Computed values

monoclinic C5H5BO4 [P21/c] | HSE06+D3(BJ) | unit cell volume (60 atoms) 592.7 Å³ | volume per atom 9.878 Å³
tetragonal Ru6Nb2Ta3Ni [P4mm] | HSE06 | unit cell volume (Z = 1) 181.7 Å³
A15 GaNb3 [Pm-3n] | HSE06 | unit cell volume (Z = 2) 136.5 Å³
rhombohedral Zn5Se2Te3 [R3m] | GGA-PBEsol | unit cell volume (hexagonal axes) 769.4 Å³ | number of formula units Z 3
Ca3WO6 [R-3] | r2SCAN+rVV10 | unit cell volume (hexagonal axes, Z = 6) 823.8 Å³
tetragonal silver bismuth telluride [I-42d] | GGA-PBEsol | unit cell volume (Z = 4) 591.4 Å³
hexagonal barium titanium sulfide [P63/mmc] | WC | unit cell volume 221.4 Å³ | number of atoms in the cell 10
cubic Zn2SiSe4 [Fd-3m] | PET-OMat-S (machine-learned potential) | unit cell volume 1221 Å³ | number of atoms in the cell 56 | volume per atom 21.80 Å³
monoclinic ZrSi2GeO8 [P2/m] | MACE-MPA-0 (machine-learned potential) | unit cell volume 115.8 Å³ | number of formula units Z 1
monoclinic SnPb3S4 [C2/c] | N12 | unit cell volume 824.3 Å³ | number of atoms in the cell 32
Ti2VSi2Ge [Cmmm] | PET-MAD-S 1.6 (machine-learned potential) | unit cell volume 172.3 Å³ | number of atoms in the cell 12
CaPd2Ga2 [P4/nmm] | r²SCAN | unit cell volume (10 atoms) 186.6 Å³
tetragonal AgNa15Rb8Sb8Se32 [I-4] | HSE06 | unit cell volume (128 atoms) 4184 Å³
trigonal Ce2N2Se [P-3m1] | r²SCAN | unit cell volume (Z = 1) 93.40 Å³
orthorhombic AgCuMo5Ti [Pmm2] | GGA-PBEsol | unit cell volume 120.0 Å³ | number of formula units Z 1
monoclinic SmLaNa2S4 [P2/m] | r²SCAN | unit cell volume 197.1 Å³ | number of atoms in the cell 8